Mg8 Pd1 Rh2 in C2/m, #12, (112) face, outermost layer Mg, subsurface Mg$_6$Rh$_2$Pd / r2SCAN meta-GGA / tensile surface stress averaged over directions 0.9 N/m
Fe1 Ge3 Mn2 in Cmmm, #65, (010) face, outermost layer a half layer of FeGe, subsurface Ge / r2SCAN meta-GGA / tensile surface stress averaged over directions 0.4 N/m